## K₂Mg₂AsP (space group No. 99), m/n superlattice, m = 1, n = 1
r2SCAN results
directionally averaged lattice thermal conductivity κL at 300 K: 4.149 W/(m K)
phonon thermal conductivity κph in the plane normal to c at 300 K: 5.302 W/(m K)
lattice contribution to the c-axis thermal conductivity at 300 K: 1.845 W/(m K)
κl,avg (300 K, no isotope scattering): 4.209 W/(m K)

## ScInN₂ (space group No. 166), pressure: 8 GPa
PET-MAD-S 1.6 (machine-learned potential) results
directionally averaged lattice thermal conductivity κL at 300 K: 22.50 W/(m K)
phonon thermal conductivity κph in the plane normal to c at 300 K: 24.60 W/(m K)
lattice contribution to the c-axis thermal conductivity at 300 K: 18.29 W/(m K)
κl,avg (300 K, no isotope scattering): 22.53 W/(m K)